Computed values

Calculations on CdZnSSe [Pmm2] with PBEsol yield a unit cell volume of 187.8 Å³ and a number of formula units Z of 2.

Calculations on ZrNiAl [P-62m] with PBEsol yield a cell volume of 140.2 Å³, a number of atoms in the cell of 9 and a volume per atom of 15.58 Å³.

Calculations on CrSn₂ [P6₂22] with PET-OMat-S (machine-learned potential) yield a unit cell volume of 182.4 Å³, a number of formula units Z of 3 and a volume per atom of 20.27 Å³.

Calculations on Hf₃TiCN₃ [P4/mmm] with MACE-MPA-0 (machine-learned potential) yield a volume of the conventional unit cell (Z = 1) of 90.98 Å³.